DFT results

formula	space group	system	method	Sommerfeld coefficient [mJ/(mol K²)]
TiNiAl₃	P3m1	using the TiAgAl₃ cell parameters	PBEsol+DMFT	12.785
Sc₃TiN₂	P6₃/mmc	under 6 GPa	PBEsol+DMFT	9.984
Pt₅Ni₄	I4/mmm	-	PBEsol+DMFT	79.389
Ti₂AlCN₂	I4mm	under 8 GPa	PBEsol+DMFT	3.828
AgNiS2	P63/mmc	+2.25% biaxial strain in the (0001) plane	PBEsol+DMFT	9.392
MgTaCo₂	P4/mmm	ε_biax = -0.8% in the (001) plane	PBEsol+DMFT	13.628
HfCoCuAl	Pmm2	using the TiCoCuAl cell parameters	PBEsol+DMFT	6.932
NbW₂S₂Se₄	P3m1	-	PBEsol+DMFT	7.785
W5Rh	P4/mmm	-	PBEsol+DMFT	18.480
IrCoCuAl	F4̄3m	(110) surface plane, 8.2 Å thick film	PBEsol+DMFT	15.596
HfCo₄As₂	P4₂/mnm	-	PBEsol+DMFT	37.163
NbPd3Au5	Imm2	-	PBEsol+DMFT	22.320
Y₂CoNi₄Si₃	P4̄m2	uniaxial [100] strain of +2%	PBEsol+DMFT	60.19
Nb2TaSiGe5	C2	-	PBEsol+DMFT	11.016
Zr4NiSi4	C2/m	-	PBEsol+DMFT	13.734
HfTi₂ZrO	P4/mmm	-	PBEsol+DMFT	10.065
CoPt₃Ni₂	C2/m	-	PBEsol+DMFT	63.96
WMoRu₅Ir	Amm2	-	PBEsol+DMFT	16.232
MgCo2B2	I4/mmm	(100) surface, 5.1 Å film	PBEsol+DMFT	9.205
YReNi4	F-43m	-	PBEsol+DMFT	43.968
MoPt3	Pm-3m	+1.5% biaxial strain in the (001) plane	PBEsol+DMFT	20.948
Ti₆CuTe₂	P6̄2m	using the Zr₆CuTe₂ cell parameters	PBEsol+DMFT	21.996
RuNi₅	Amm2	ε_biax = +1.2% in the (010) plane	PBEsol+DMFT	65.10
tetragonal rutile VO₂	-	(101) surface plane, 4.8 Å thick film	PBEsol+DMFT	12.210
ordered Pd₃In₁.₅Ga₀.₅Hf	Cmmm	-	PBEsol+DMFT	4.608
YCrFeCoC	Pmmm	-4.5% biaxial strain parallel to (001), zero out-of-plane strain	PBEsol+DMFT	25.075
VTeSe₄	P1̄	two-dimensional crystal, 1L	PBEsol+DMFT	6.126
WRh₂	Immm	-	PBEsol+DMFT	7.161
MAX-phase Nb₂GaC	-	-	PBEsol+DMFT	4.536
Ti3Mg2	R-3m	-2.4% biaxial strain in the (0001) plane, other dimensions held	PBEsol+DMFT	34.410
NbIr₃	P6₃/mmc	-	PBEsol+DMFT	3.308
Co2Ge	Pnma	-1.6% uniaxial strain along [010]	PBEsol+DMFT	17.340